r2SCAN meta-GGA gives YMg$_{2}$Ru [Cmcm] an electric field gradient (EFG) V$_{zz}$ at yttrium nuclei of 6.93 ×10²¹ V/m², an asymmetry parameter η of the Y EFG tensor of 0.69, an electric field gradient (EFG) V$_{zz}$ at magnesium nuclei of 1.34 ×10²¹ V/m², an asymmetry parameter η of the Mg EFG tensor of 0.80, a magnitude of e²qQ/h at the Mg site of 6.44 MHz and a highest zero-field quadrupole resonance frequency of the Mg nuclei of 1.76 MHz.
r2SCAN+rVV10 predicts that C9H9Cl2N3O3S [P-1] has an electric field gradient (EFG) V$_{zz}$ at sulfur nuclei of 1.00 ×10²¹ V/m², an asymmetry parameter η of the S EFG tensor of 0.98, a magnitude of e²qQ/h at the S site of 1.67 MHz and a highest zero-field quadrupole resonance frequency of the S nuclei of 0.958 MHz.
r2SCAN+U gives La2CoPtO6 [P21/c] an electric field gradient (EFG) V$_{zz}$ at lanthanum nuclei of -11.4 ×10²¹ V/m², an asymmetry parameter η of the La EFG tensor of 0.39, a magnitude of e²qQ/h at the La site of 56.9 MHz, a highest zero-field quadrupole resonance frequency of the La nuclei of 12.0 MHz, an electric field gradient (EFG) V$_{zz}$ at cobalt nuclei of 8.91 ×10²¹ V/m² and an asymmetry parameter η of the Co EFG tensor of 0.34.
r2SCAN meta-GGA gives SrMgNiGe$_{2}$ [I$\bar{4}$m2] an electric field gradient (EFG) V$_{zz}$ at strontium nuclei of 1.37 ×10²¹ V/m², an asymmetry parameter η of the Sr EFG tensor of 0.00, a magnitude of e²qQ/h at the Sr site of 10.1 MHz, a highest zero-field quadrupole resonance frequency of the Sr nuclei of 1.68 MHz, an electric field gradient (EFG) V$_{zz}$ at magnesium nuclei of -0.20 ×10²¹ V/m² and an asymmetry parameter η of the Mg EFG tensor of 0.00.